First-principles data

We ran hybrid DFT (HSE06) on BaCo2Ge2 in I4/mmm and found that its volume of the conventional unit cell (Z = 2) is 193.1 Å³.

We ran DFT (r2SCAN) on MgZn2CdO4 in Pm and found that its volume of the conventional unit cell is 107.9 Å³, its number of formula units Z is 1 and its volume per atom is 13.48 Å³.

When La5ZnSe4 in I4/m is calculated with r²SCAN+rVV10, the volume of the conventional unit cell (20 atoms) is 570.6 Å³.

We ran DFT (r2SCAN) on Sn4GeSiC2 in Pm and found that its volume of the conventional unit cell is 179.9 Å³ and its number of formula units Z is 1.